When In2O3 [Pbcn] (-0.5% biaxial strain in the (100) plane) is calculated with PBE, the average electron effective mass is 0.13 m_0. In the lab, unstrained In2O3 (cubic, Ia-3) shows an electron mass of 0.3 m_e.
We ran PW91 on B1 CaS (pressure: 3 GPa) and found that its average electron effective mass is 0.40 m_0.
We ran PBEsol on Li2CN2 [I4/mmm, tetragonal] ((001) in-plane biaxial strain of +1.5%) and found that its average electron effective mass is 0.77 m_0.
We ran r2SCAN on CaLa2SnO6 [R-3, rhombohedral] and found that its average electron effective mass is 0.87 m_0.
When Ca2AsI [R-3m] is calculated with LDA (remark: doubtful), the average electron effective mass is 0.41 m_0.
When WMoSe2Te2 [P-6m2, hexagonal] is calculated with PBEsol+D3(BJ), the average electron effective mass is 0.69 m_0.
When beta-SiC ([110] axis strained uniaxially by -2%) is calculated with r2SCAN, the average electron effective mass is 0.29 m_0. In experiments on unstrained SiC (zincblende, F-43m), the electron mass is 0.31 m_e.
When Li2CuSb [F-43m, cubic] ([111] axis strained uniaxially by +1%) is calculated with PBEsol, the average electron effective mass is 0.47 m_0.
When NaTlS2 [R-3m, rhombohedral] is calculated with r²SCAN+rVV10, the average electron effective mass is 0.40 m_0.
We ran r²SCAN+rVV10 on NaCaYSe3 [Imm2, orthorhombic] and found that its average electron effective mass is 0.44 m_0.
When K4ICl3 [Pm-3m, cubic] is calculated with PBE+D3(BJ), the average electron effective mass is 0.42 m_0.
When GeSiO4 [I-4, tetragonal] is calculated with mBJ, the average electron effective mass is 0.72 m_0.
When Cu3Ga3Te2I8 [C222, orthorhombic] is calculated with r2SCAN, the average electron effective mass is 0.43 m_0.
When MgZn3O4 [P-43m, cubic] is calculated with PBEsol, the average electron effective mass is 0.21 m_0.
We ran LDA on LiAlTe2 [I-42d] and found that its average electron effective mass is 0.37 m_0.
When cubic BAs ((001) biaxial strain, ε_∥ = +2.4%, ε_⊥ = 0) is calculated with GFN1-xTB (tight binding), the average electron effective mass is 0.38 m_0.
When Y4Ga3AlN8 [Pm, monoclinic] is calculated with PBE, the average electron effective mass is 0.26 m_0.
We ran mBJ on T2-MgAl2C2 [P-3m1] (+2% uniaxial strain along [11-20], other dimensions held) and found that its average electron effective mass is 0.40 m_0.
When Ca2MnZnSb2F2 [P-4m2, tetragonal] is calculated with r2SCAN, the average electron effective mass is 2.28 m_0.
When AlBN2 [P3m1, trigonal] ([1-100] axis strained uniaxially by -2.25%) is calculated with PBEsol, the average electron effective mass is 0.49 m_0.
We ran WC on Cd2ZnSeTe2 [I-4m2, tetragonal] and found that its average electron effective mass is 0.05 m_0.
We ran PBE on fluorite-type SrCl2 and found that its average electron effective mass is 0.39 m_0.
We ran PBE on BN [F-43m, cubic] ((110) in-plane biaxial strain of -3%) and found that its average electron effective mass is 0.38 m_0.
When CaZn2P2 [P-3m1, trigonal] ([0001] axis strained uniaxially by -1%) is calculated with PBEsol, the average electron effective mass is 0.32 m_0.